Simulation summary

crystal, space group, theory, result
BaSeBr, Immm, DFT (PBEsol), volume of the unit cell 421.8 Å³; number of atoms in the cell 12
tetragonal La2Rh4NiPdB2, "I4/mmm, No. 139", SevenNet-l3i5 (machine-learned potential), cell volume V (20 atoms) 312.0 Å³